Simulation summary

Compound; Space group; Case; Functional; Remark; Result; experiment
Cs2PaI6; Fm-3m; -; r2SCAN+rVV10; -; volume 46.5 Å³ per atom; -
(10-10)-oriented rhombohedral BiTlO₃ surface; R3c; -; band alignment in G0W0 (on r2SCAN's bands); -; "surface ionisation energy by G0W0 6.51 eV; surface electron affinity by G0W0 at the most stable face 4.00 eV"; -
tetragonal CuCaO₂; P4/mmm; ε_[100] = +2%, uniaxial; HSE06; -; lowest optical phonon at the zone centre (negative if imaginary) 149.6 cm⁻¹; -
monoclinic GaCuKF₆; P2₁/c; -; r2SCAN; -; "energy above hull 0.0 meV/atom; cohesive energy 4.06 eV/atom; density 3.95 g/cm³"; -
orthorhombic ZnSiAsP; I2₁2₁2₁; Nd_Zn; HSE06; 4f levels left out; "transition level above valence band (+1/0) 1.62 eV; transition level below conduction band (+1/0) 0.20 eV; transition level above valence band (0/-1) 1.67 eV; transition level below conduction band (0/-1) 0.15 eV"; -
rhombohedral RuNi₂AgO₆; R3; -; r2SCAN+U; -; "electron mass (in the ab plane) 2.4 m_e; electron mass (along c) 1.5 m_e"; -
orthorhombic InHg₂Sr; Cmcm; -; r2SCAN+rVV10; -; "density 9.40 g/cm³; energy above competing phases 50 meV/atom; cohesive energy 1.96 eV/atom; states at Fermi level 0.48 per eV per atom"; -
rhombohedral LaSrAsSe; R3m; Zr_La; r2SCAN+rVV10 with HSE06 band edges; -; "transition level above valence band (+1/0) 1.35 eV; transition level below conduction band (+1/0) 0.02 eV"; -
tetragonal IrCo₈; I4/mmm; Au at infinite dilution; r2SCAN; -; "heat of solution of Au 0.69 eV; heat of solution of Au at saturation 0.69 eV; change of volume by one atom of Au 1.7 Å³"; -
monoclinic V₂CaO₆; C2/m; Ca hopping between interstitial positions, ion charge: 2, path: the easiest; r2SCAN on a learned potential's paths; -; migration barrier 0.82 eV; -
triclinic CoTi₃Sn₂P₆O₂₄; P1; -; r2SCAN+U shifted to the HSE06 gap; -; "onset of direct absorption at 1 per μm 3.27 eV; theoretical onset above band gap 0.04 eV; onset of direct absorption at 10 per μm 4.10 eV; direct absorption at 589 nm 0.00 per μm; efficiency of an ideal solar cell 0.5 μm thick by direct absorption 1.9 %"; -
perovskite YScO₃ (001) on orthorhombic Sb₂S₃ (100); -; -; r2SCAN+rVV10 with HSE06 band edges; -; "valence offset (film less substrate) -1.44 eV; conduction offset (film less substrate) 3.08 eV"; -
orthorhombic Sn₃AlHf₂; Amm2; -; r2SCAN; -; "absorption of a small sphere in water (400 to 700 nm) 9.7 μm²/μm³; absorption of a small sphere in water (700 to 1350 nm) 4.4 μm²/μm³"; -
(100)-oriented tetragonal SnCa₂Ge₂ surface; P4/mbm; Ca termination above Ge; r2SCAN; -; surface energy 0.75 J/m²; -
triclinic C₇H₇N₃O₂S; P-1; -; r2SCAN+rVV10; -; "elastic constant (C24) 0.3 GPa; elastic constant (C25) 0.8 GPa; elastic constant (C26) 8.6 GPa; elastic constant (C34) -0.1 GPa; elastic constant (C35) -2.4 GPa; elastic constant (C36) 1.2 GPa"; -
orthorhombic Ta₂O₅; Cmmm; strained +1.5% in shear between [001] and [100]; r2SCAN; -; theoretical band gap 2.68 eV; unstrained Ta2O5 (phase not stated): band gap 4.0 eV